Computed values

According to DFT-PBEsol, hexagonal Pd-Al compound Pd2Al [P6_3/mmc] has a conventional cell volume of 85.60 Å³ and a number of atoms in the cell of 6. At the DFT-r2SCAN level, hexagonal Zr3Ga2N2 (zirconium gallium nitride) [P-6m2] shows a volume of the conventional unit cell of 110.1 Å³ and a number of formula units Z of 1. At the optPBE-vdW level, orthorhombic Re-Pd compound RePd5 [Cmmm] shows a conventional cell volume (Z = 2) of 183.1 Å³. According to DFT-r2SCAN, orthorhombic Nb-Ru-In-Sn compound NbRuIn2Sn3 [Cmce] has a unit cell volume of 1246 Å³, a number of atoms in the cell of 56 and a volume per atom of 22.25 Å³. According to TM, tetragonal BaInN (barium indium nitride) [P4/nmm] has a unit-cell volume of 140.1 Å³ and a number of atoms in the cell of 6. According to r2SCAN+D4, monoclinic SbAsOSe2 [P2_1/c] has a volume of the conventional unit cell of 447.4 Å³, a number of atoms in the cell of 20 and a volume per atom of 22.37 Å³. According to MACE-MPA-0 (machine-learned potential), tetragonal Ta-Pd-In compound TaPd2In [P4/mmm] has a volume of the conventional unit cell (Z = 1) of 69.05 Å³. At the DFT-PBEsol level, Pb2SSe [P4/mmm] shows a cell volume of 108.4 Å³ and a number of atoms in the cell of 4. At the r2SCAN+rVV10 level, La3CBi [Pm-3m] shows a cell volume of 140.6 Å³ and a number of atoms in the cell of 5. At the DFT-r2SCAN level, monoclinic SmMo2SbO9 [C2/c] shows a cell volume V (Z = 8) of 1681 Å³ and a volume per atom of 16.16 Å³. According to DFT-r2SCAN, cubic Li-Ni-Cu-Al compound LiNiCuAl [F-43m] has a unit cell volume of 188.0 Å³ and a number of formula units Z of 4. According to DFT-r2SCAN, CaRhP [P21/c] has a unit cell volume of 230.0 Å³ and a number of formula units Z of 4. At the OFR2 level, tetragonal W-Ni compound WNi3 [P4/mmm] shows a unit-cell volume of 46.94 Å³ and a number of atoms in the cell of 4. At the DFT-r2SCAN level, tetragonal AgZnAsO4 [I-4] shows a volume of the unit cell (Z = 2) of 203.9 Å³. According to DFT-r2SCAN, tetragonal ruthenium dioxide [P4_2/mnm] has a unit cell volume of 62.35 Å³, a number of formula units Z of 2 and a volume per atom of 10.39 Å³. According to r2SCAN+U, La23GdCu7MnO48 [Cm] has a cell volume V of 2374 Å³ and a number of atoms in the cell of 160.